First-principles data

InAs (indium arsenide) (P6_3/mmc) / HSE12s / conventional cell volume 91.80 Å³ / number of formula units Z 2
In24GeBi22Te (Pmm2) / r2SCAN+rVV10 / conventional cell volume (48 atoms) 1453 Å³